Sr2Pt2I (space group P63/mmc)
functional: r2SCAN+rVV10
D_calc: 7.63 g cm⁻³
energy above the lowest-energy combination of other phases: -1 meV atom⁻¹
E_coh: 4.72 eV/atom
DOS(E_F): 0.46 per eV per atom

YInTe₂ (space group R-3m)
functional: PBE
D_calc: 5.55 g cm⁻³
energy above the lowest-energy combination of other phases: -7 meV atom⁻¹
E_coh: 3.83 eV/atom

RhCo₄ (space group R-3m), uniaxial strain ε = +1.5% along [0001]
functional: PET-OMat-S (machine-learned potential)
strain-induced change in total energy: 2.621 meV atom⁻¹
σ (uniaxial, tension positive): 4.764 GPa

cubic perovskite BaZrO₃
functional: PBEsol
orientationally averaged electronic relative permittivity ε_r,∞: 4.944
isotropically averaged refractive index n(λ → ∞): 2.224
linear birefringence (e-ray index minus o-ray index): 0.000
observed: electronic permittivity 4